{"formula": "orthorhombic ZnNi4O5 (011) surface", "sg": "No. 71", "case": "top layer half a layer of Zn, then O, from the bulk band edges", "xc": "HSE06", "surface ionization energy [eV]": 5.47}
{"formula": "tetragonal UMn4P2 (001) surface", "sg": "No. 136", "case": "film thickness 8.9 Å", "xc": "PBEsol+SOC", "remark": "doubtful", "DOS within ~0.2 eV of EF [states/eV per atom]": 1.595}